DFT results

Ca3WO6 (space group P21/c), +2.4% uniaxial strain along [100] | DFT-r2SCAN (remark: doubtful) | reciprocal of the direction-averaged inverse hole effective mass: 3.790 m_e